First-principles data

Task: estimate the r2SCAN result for Zr4Fe2Ni2Bi3Sb [C2].
Answer: calculated band gap 0.7 eV

Task: estimate the HSE06 result for K2CdZn2Te4 [C2/m].
Answer: calculated band gap 1.6 eV

Task: estimate the r2SCAN+rVV10 result for orthorhombic CaAg2Bi2 [Cmcm].
Answer: calculated band gap 0.0 eV

Q: What does HSE06 give for C6H38B2MgN18 [R-3]?
A: The calculated band gap is 6.3 eV.

Q: What does GW (G0W0@HSE06) give for AgIn3As2Se2 [P-4m2] (start: HSE06)?
A: The calculated band gap is 0.6 eV.

Task: estimate the r2SCAN result for trigonal Zn3Mo2N4 [P3m1].
Answer: calculated band gap 0.0 eV

Q: What does HSE06 give for monoclinic MgZn2TeO6 [C2/c]?
A: The calculated band gap is 3.9 eV.

Q: What does HSE06 give for orthorhombic ZnSiN2 [Pna2_1]?
A: The calculated band gap is 4.9 eV.